SrLa3Mg4 intermetallic (space group P4/mmm) was studied in PET-OMat-S (machine-learned potential), where its cell volume (Z = 1) equals 259.5 Å³.
Within DFT-PBEsol, Rb3KPo2 (space group P-4m2) is found to have a unit cell volume of 310.8 Å³ and a number of formula units Z of 1.
Within DFT-r2SCAN, BaRhZn2 (space group R3m) is found to have a unit cell volume (hexagonal axes, Z = 3) of 283.3 Å³ and a volume per atom of 23.61 Å³.
Mg2Si (magnesium silicide) (space group Fm-3m) was studied in HSEsol, where its conventional cell volume equals 251.3 Å³, its number of formula units Z equals 4 and its volume per atom equals 20.94 Å³.
Within r2SCAN+rVV10, SrHg2Te3 (space group Cc) is found to have a unit-cell volume (24 atoms) of 821.0 Å³ and a volume per atom of 34.21 Å³.
Within GFN1-xTB (tight binding), rhombohedral graphite (C) (space group R-3m) is found to have a unit cell volume (hexagonal axes) of 51.32 Å³ and a number of atoms in the cell of 6.
Within r2SCAN+rVV10, In4GeTe4 (space group I-4) is found to have a unit-cell volume (Z = 2) of 614.7 Å³.
HfTaC2 (space group Cm) was studied in DFT-r2SCAN, where its conventional cell volume (Z = 6) equals 281.1 Å³.
Within DFT-HSE06, TiGe3O8 (space group Pmmm) is found to have a unit cell volume (12 atoms) of 114.6 Å³.
RbNaMnBr4 (rubidium sodium manganese bromide) (space group P21/m) was studied in r2SCAN+U+rVV10, where its unit cell volume equals 450.2 Å³ and its number of formula units Z equals 2.
KHP2O6 (space group P1) was studied in DFT-r2SCAN, where its volume of the conventional unit cell equals 182.7 Å³ and its number of formula units Z equals 1.
Within DFT-PBE, MoAs (molybdenum arsenide) (space group P63/mmc) is found to have a unit cell volume of 65.37 Å³ and a number of formula units Z of 2.
PtAl intermetallic (space group R-3m) was studied in TPSS, where its cell volume V (hexagonal axes) equals 89.42 Å³ and its number of atoms in the cell equals 6.
ZrNb2Mn (space group P4/mmm) was studied in BEEF-vdW, where its volume of the conventional unit cell (4 atoms) equals 70.03 Å³.
Within DFT-PBE, TiAlN2 (titanium aluminum nitride) (space group P-4m2) is found to have a volume of the conventional unit cell of 46.10 Å³, a number of formula units Z of 1 and a volume per atom of 11.53 Å³.
NbTaC2 (niobium tantalum carbide) (space group P4/mmm) was studied in PET-MAD-S 1.6 (machine-learned potential), where its unit-cell volume equals 44.82 Å³, its number of formula units Z equals 1 and its volume per atom equals 11.20 Å³.
BiPS4 (space group Ibca) was studied in DFT (LDA), where its cell volume V equals 2141 Å³ and its number of atoms in the cell equals 96.
Au5Ag4Zn4 intermetallic (space group I4/m) was studied in DFT-r2SCAN, where its volume of the unit cell (26 atoms) equals 425.7 Å³.
Within DFT-PBEsol, Sc4AsS4 (space group I4/m) is found to have a cell volume (18 atoms) of 349.4 Å³.
YCoGe (yttrium cobalt germanide) (space group Pnma) was studied in DFT-r2SCAN, where its unit-cell volume (Z = 4) equals 214.3 Å³ and its volume per atom equals 17.86 Å³.
Os (space group P63/mmc) was studied in DFT-r2SCAN, where its volume of the conventional unit cell equals 28.08 Å³ and its number of atoms in the cell equals 2.
BaAgScTe3 (space group Cmcm) was studied in DFT-r2SCAN, where its volume of the conventional unit cell equals 744.2 Å³, its number of atoms in the cell equals 24 and its volume per atom equals 31.01 Å³.
Within revTPSS, Pt2Ir2SiGe3 (space group Pm) is found to have a conventional cell volume of 123.3 Å³ and a number of formula units Z of 1.
Within MEAM (force field), Ti3Ni4 intermetallic (space group R-3) is found to have a unit cell volume (hexagonal axes, Z = 6) of 534.8 Å³.
Within BLYP, monoclinic Ga2S3 is found to have a unit-cell volume of 491.4 Å³ and a number of atoms in the cell of 20.
Within SevenNet-0 (machine-learned potential), BaCuF6 (barium copper fluoride) (space group R-3m) is found to have a unit-cell volume (hexagonal axes, 24 atoms) of 341.3 Å³.
Zr10NbW intermetallic (space group P-1) was studied in DFT-PBEsol, where its unit cell volume equals 253.0 Å³ and its number of atoms in the cell equals 12.
Within DFT-r2SCAN, ThRh4B4 (thorium rhodium boride) (space group P42/nmc) is found to have a unit cell volume (Z = 2) of 217.1 Å³.
Within GFN1-xTB (tight binding), In2Ga2AlP5 (indium gallium aluminum phosphide) (space group I-4m2) is found to have a unit cell volume (20 atoms) of 468.9 Å³.
Within PET-OMAD-S (machine-learned potential), B5Al3PSb7 (space group Pmm2) is found to have a volume of the conventional unit cell of 330.4 Å³ and a number of formula units Z of 1.
BaAu2H (barium gold hydride) (space group P-6m2) was studied in DFT-r2SCAN, where its volume of the conventional unit cell equals 177.4 Å³ and its number of atoms in the cell equals 8.
Li2SnS3 (lithium tin sulfide) (space group Cmc21) was studied in MACE-MPA-0+D3(BJ) (machine-learned potential), where its cell volume V equals 510.3 Å³ and its number of atoms in the cell equals 24.